Calculated properties

* copper gold oxide CuAuO2 (C2/m): r²SCAN conventional cell volume (Z = 2) 101.5 Å³, volume per atom 12.69 Å³
* NaInGeO4 (Pnma): r2SCAN+rVV10 conventional cell volume (Z = 4) 352.2 Å³
* 2H-Si0.5Ge0.5: PET-OMAD-S (machine-learned potential) conventional cell volume 84.76 Å³, number of atoms in the cell 4
* yttrium silver silicide Y2Ag3Si (Fmmm): r²SCAN conventional cell volume (48 atoms) 1025 Å³